When lithium niobate-type magnesium metagermanate is calculated with r2SCANh, the total magnetic moment per formula unit is 0.00 μB.

We ran r2SCAN+U on RbPu2Br5 (I4/mcm) and found that its total magnetic moment per formula unit is 12.0 μB.

We ran r2SCAN+rVV10 on Cd3I4Br2 (Pmmn) and found that its total magnetic moment per formula unit is 0.00 μB.

We ran r2SCAN on Na2ThSb2 (P-3m1, no. 164) and found that its total magnetic moment per formula unit is 0.00 μB.